Computed values

PtNi3Cu3Al (space group R3m) was studied in MACE-MPA-0 (machine-learned potential) (remark: without LO-TO splitting), where its highest optical phonon frequency at Γ equals 327 cm^-1.

Within r2SCAN, ZrPd6Au (space group P4/mmm) is found to have a formation enthalpy of -0.5 eV atom⁻¹.

melt-quenched amorphous AlHfON (35.1 at.% Al, 8.8 at.% Hf, 28.1 at.% O and 28.1 at.% N) was studied in r2SCAN (remark: a learned potential made the glass), where its static dielectric constant equals 12.354.

The (11-20) surface of ordered Ba0.5Sr0.5Te (space group R-3m) (9.6 Å thin film) was studied in HSE03, where its valence band maximum below the vacuum level equals 4.5 eV.

Within r2SCAN+rVV10, PBr5 (space group Pbcm) is found to have a stiffness coefficient c44 of 5.9 GPa, a stiffness coefficient c55 of 3.3 GPa and a stiffness coefficient c66 of 6.0 GPa.

YBi2 (space group I4/mcm) was studied in r2SCAN+rVV10, where its electric field gradient Vzz at Y equals -2.33 ×10²¹ V/m², its EFG asymmetry (Y) equals 0.00, its electric field gradient Vzz at Bi equals -82.1 ×10²¹ V/m², its EFG asymmetry (Bi) equals 0.80, its unsigned quadrupole coupling constant (QCC) of Bi equals 837 MHz and its highest pure quadrupole resonance frequency of bismuth equals 132 MHz.

Within r2SCAN, Mg2PtAu4 (space group I4/mmm) is found to have a Re(ε) at 633 nm of -11 and an optical dielectric constant (imaginary part, 633 nm) of 19.

Within r2SCAN+rVV10 with HSE06 band edges, the Pd(001)/Sc2O3(110) interface is found to have an electron injection barrier of 3.01 eV.

Within r2SCAN+SOC, Co16Ni13 (space group I-43m) is found to have a magnetization due to electron spin of 1.45 T.

KCe2CuS5 (space group I4/mcm) was studied in r2SCAN, where its distance to the convex hull equals 69 meV per atom, its cohesive energy equals 4.74 eV atom⁻¹ and its ρ equals 4.49 g/cm^3.

Within r2SCAN, ScNb4Ru5 (space group P4/mmm) is found to have a Sc 3d PDOS per atom integrated over occupied states of 1.8, a centre of gravity of the occupied Sc 3d states with respect to the Fermi energy of -2.67 eV, a Nb 4d PDOS per atom integrated over occupied states of 4.0, a centre of gravity of the occupied Nb 4d states with respect to the Fermi energy of -3.49 eV, a Ru 4d PDOS per atom integrated over occupied states of 7.3 and a centre of gravity of the occupied Ru 4d states with respect to the Fermi energy of -3.33 eV.

Within r2SCAN with HSE06 band edges, V_Ca in CaP (space group P-62m) (Wyckoff position 3g (0.64, 0, 0.5), chemical potential limit giving the lowest defect formation energy) (remark: further charges may be stable) is found to have an E_f(q = -2, EF = E_VBM) of 2.76 eV.